According to r2SCAN meta-GGA, La2PtGe3 [Fmmm] has a La 5d PDOS per atom integrated over occupied states of 2.1, an E_F-referenced center of mass of the occupied La 5d partial DOS of -2.48 eV, a La 4f PDOS per atom integrated over occupied states of 0.2, an E_F-referenced center of mass of the occupied La 4f partial DOS of -2.01 eV, a Pt 5d PDOS per atom integrated over occupied states of 9.0 and an E_F-referenced center of mass of the occupied Pt 5d partial DOS of -3.72 eV.
At the r2SCAN meta-GGA level, filled Re3B-type V₃PN shows a V 3d PDOS per atom integrated over occupied states of 3.9, an E_F-referenced center of mass of the occupied V 3d partial DOS of -2.65 eV, a P 3p PDOS per atom integrated over occupied states of 3.7, an E_F-referenced center of mass of the occupied P 3p partial DOS of -5.33 eV, a N 2p PDOS per atom integrated over occupied states of 4.1 and an E_F-referenced center of mass of the occupied N 2p partial DOS of -6.27 eV.
At the r2SCAN+rVV10 level, K₃U₃VSe₈ [R3̄m, No. 166] shows a K 3p PDOS per atom integrated over occupied states of 6.0, an E_F-referenced center of mass of the occupied K 3p partial DOS of -14.66 eV, a U 6d PDOS per atom integrated over occupied states of 2.2, a U 5f PDOS per atom integrated over occupied states of 3.0, an E_F-referenced center of mass of the occupied U 5f partial DOS of -0.82 eV and a V 3d PDOS per atom integrated over occupied states of 3.7.
At the r2SCAN meta-GGA level, LaAuIn₂ [Cmcm, No. 63] shows an In 5s PDOS per atom integrated over occupied states of 1.1, an E_F-referenced center of mass of the occupied In 5s partial DOS of -5.98 eV, an In 5p PDOS per atom integrated over occupied states of 2.1 and an E_F-referenced center of mass of the occupied In 5p partial DOS of -2.95 eV.
At the r2SCAN+U level, Na₃WF₇ [Cm, No. 8] shows a W 5d PDOS per atom integrated over occupied states of 3.3, a W 5d-band center vs. VBM (occupied states) of -3.81 eV, a F 2p PDOS per atom integrated over occupied states of 5.7 and a F 2p-band center vs. VBM (occupied states) of -4.62 eV.
According to r2SCAN meta-GGA, NiCuAuZn [Pmmm, No. 47] has a Ni 3d PDOS per atom integrated over occupied states of 9.0, an E_F-referenced center of mass of the occupied Ni 3d partial DOS of -1.35 eV, a Cu 3d PDOS per atom integrated over occupied states of 9.8, an E_F-referenced center of mass of the occupied Cu 3d partial DOS of -2.89 eV, an Au 5d PDOS per atom integrated over occupied states of 9.7 and an E_F-referenced center of mass of the occupied Au 5d partial DOS of -5.31 eV.
According to r2SCAN meta-GGA, V₄Rh₅In [P4/mmm, No. 123] has a V 3d PDOS per atom integrated over occupied states of 3.7, an E_F-referenced center of mass of the occupied V 3d partial DOS of -2.26 eV, a Rh 4d PDOS per atom integrated over occupied states of 8.3, an E_F-referenced center of mass of the occupied Rh 4d partial DOS of -3.20 eV, an In 5s PDOS per atom integrated over occupied states of 1.0 and an E_F-referenced center of mass of the occupied In 5s partial DOS of -6.93 eV.
According to r2SCAN+rVV10, LaSbS₃ [P2₁/c, No. 14] has a S 3p PDOS per atom integrated over occupied states of 4.7 and a S 3p-band center vs. VBM (occupied states) of -2.46 eV.
According to r2SCAN meta-GGA, NaMnS₂ [Pmn2₁, No. 31] has a Mn 3d PDOS per atom integrated over occupied states of 5.2, a Mn 3d-band center vs. VBM (occupied states) of -3.10 eV, a S 3p PDOS per atom integrated over occupied states of 5.0 and a S 3p-band center vs. VBM (occupied states) of -2.76 eV.
According to r2SCAN meta-GGA, NbIrGa [P6̄m2, No. 187] has a Nb 4d PDOS per atom integrated over occupied states of 4.2, an E_F-referenced center of mass of the occupied Nb 4d partial DOS of -2.61 eV, an Ir 5d PDOS per atom integrated over occupied states of 7.9, an E_F-referenced center of mass of the occupied Ir 5d partial DOS of -3.22 eV, a Ga 4s PDOS per atom integrated over occupied states of 1.1 and an E_F-referenced center of mass of the occupied Ga 4s partial DOS of -7.26 eV.
According to r2SCAN meta-GGA, Ac2MgHfO6 [P21/c] has an Ac 6d PDOS per atom integrated over occupied states of 1.1, an Ac 6d-band center vs. VBM (occupied states) of -2.19 eV, an Ac 5f PDOS per atom integrated over occupied states of 0.4, an Ac 5f-band center vs. VBM (occupied states) of -1.67 eV, a Hf 5d PDOS per atom integrated over occupied states of 1.7 and a Hf 5d-band center vs. VBM (occupied states) of -2.61 eV.
According to r2SCAN meta-GGA, ordered Ba₁.₅Sr₂.₅Cu₃CoO₁₂ [Cm, No. 8] has an O 2p PDOS per atom integrated over occupied states of 5.0 and an E_F-referenced center of mass of the occupied O 2p partial DOS of -2.29 eV.